Calculated properties

Within r2SCAN meta-GGA, K2PdS2 (Immm) is found to have an energy of formation of -1.1 eV/atom.
LaNi4In (Cmmm, #65) was studied in DFT-LDA (remark: doubtful: it includes the strain energy of another functional's geometry), where its energy of formation equals -0.3 eV/atom.
Within SevenNet-0 (machine-learned potential), CuGa2PSe2 (I-4m2, #119) is found to have an energy of formation of -0.5 eV/atom.
Within HSE06 hybrid DFT, Mg2PtPd (I4/mmm) (remark: doubtful: it includes the strain energy of another functional's geometry) is found to have an energy of formation of -0.9 eV/atom.
CuSnOF7 (Pc, #7) was studied in r2SCAN+rVV10, where its energy of formation equals -2.0 eV/atom.
Within RPA@r2SCAN, WCrCo (Imma) is found to have an energy of formation of 0.1 eV/atom.
La2NiO2 (I4/mmm, #139) was studied in DFT (PBEsol) (remark: doubtful: the cell's symmetry or starting geometry may have kept it from a lower structure), where its energy of formation equals -2.1 eV/atom.
Within r2SCAN+rVV10, ordered PtTe0.5Se1.5 (C2/m, #12) is found to have an energy of formation of -0.4 eV/atom.
TiFe3 (Fm-3m, #225) was studied in r2SCAN meta-GGA, where its energy of formation equals -0.1 eV/atom.
PdNi2AuIn2 (Cmmm, #65) was studied in r2SCAN meta-GGA, where its energy of formation equals -0.1 eV/atom.
K2Na2Li2Co2O5 (P42/mnm) was studied in r2SCAN+U, where its energy of formation equals -1.4 eV/atom.
Na2DyTmS4 (P2/m, #10) was studied in r2SCAN meta-GGA, where its energy of formation equals -2.2 eV/atom.
Sn2PbCdSe4 (Cmmm, #65) was studied in vdW-DF-cx, where its energy of formation equals -0.5 eV/atom.
Within r2SCAN meta-GGA, HfTa2 (P-62m, #189) is found to have an energy of formation of 0.3 eV/atom.
La3Bi13Ti12O48 (P1, #1) was studied in r2SCAN meta-GGA, where its energy of formation equals -2.6 eV/atom.
Pb3C (Cmme) was studied in r2SCAN+SOC (remark: doubtful: it includes the strain energy of another functional's geometry), where its energy of formation equals 0.9 eV/atom.